DFT results

Q: What does r2SCAN give for Ti2FeGe2 (C2/m)?
A: The number of electrons in occupied 4p states per Ge atom is 3.2 and the occupied Ge 4p band center relative to the Fermi level is -3.68 eV.

Task: estimate the r²SCAN+rVV10 shifted to the HSE06 gap result for Ag2Cl6CuRh (P1).
Answer: computed optical absorption onset relative to E_g 0.23 eV, photon energy at which the direct absorption coefficient reaches 10 μm⁻¹ 2.57 eV, absorption coefficient at 589 nm from direct transitions 0.00 per μm and ideal solar cell efficiency for a 0.5 μm thick absorber with direct absorption only 11.9 %

Task: estimate the r²SCAN shifted to the HSE06 gap result for GeSe4Zn2 (I-42m).
Answer: long-wavelength limit of the optical refractive index n_∞ 2.57, ε_∞ 6.61, 589 nm refractive index 2.80, long-wavelength refractive-index anisotropy 0.014, birefringence value (Δn) at λ = 589 nm 0.001 and photon energy at which the direct absorption coefficient reaches 1 μm⁻¹ 2.59 eV

Q: What does r2SCAN give for Cr4GaNiS8 (F-43m) (temp. 600 K)?
A: The lattice thermal conductivity is 6.9 W/mK, the isotope-pure lattice thermal conductivity (LTC) is 6.9 W/mK, the κ_lat (grain size 100 nm) is 4.3 W/mK, the lattice contribution to the thermal diffusivity is 3.0 mm²/s, the volumetric specific heat at constant volume is 2.32 MJ/(m³ K) and the anharmonic phonon line width in % of frequency (heat-capacity-weighted average) is 1.5.